1. MgCdTe2 [P-4m2], -1.2% biaxial strain in the (001) plane: LAK strain energy per atom 1.259 meV/atom, half-trace of the in-plane stress tensor (compression negative) -0.458 GPa
2. half-Heusler IrTaGe, biaxially strained by +2% in the (110) plane, cell otherwise fixed: rSCAN strain energy per atom 20.32 meV/atom, half-trace of the in-plane stress tensor (compression negative) 8.953 GPa
3. monoclinic Tl2YLaS4 [P2/m, No. 10], (001) in-plane biaxial strain of +2.4%: DFT (LDA) strain energy per atom 7.968 meV/atom, half-trace of the in-plane stress tensor (compression negative) 2.014 GPa
4. trigonal In3Ni2 [P-3m1, No. 164], -2.4% uniaxial deformation along [0001]: DFT-PBEsol (remark: doubtful) strain energy per atom 6.120 meV/atom